DFT results

[r²SCAN+rVV10] monoclinic CdAs₂ [P2₁/c, No. 14]: distance to the next valence band = 0.00 eV
[r²SCAN+SOC] tetragonal Zn₄AuBa₅ [P4/mmm, No. 123]: density of states within about 0.2 eV of the Fermi level = 0.847 states/eV per atom
[PBEsol] In7Te10 [R32], Fe substituting for Te (site 5 of 5), 1 in 20: net spin moment of the cell = 2 μB, largest spin moment on one atom = 2.477 μB
[r²SCAN with HSE06 band edges] tetragonal InO [I4/mmm, No. 139], Va_{O}, under the most favorable growth conditions for the defect (remark: further charges may be stable): formation energy with Fermi level in mid gap = 0.22 eV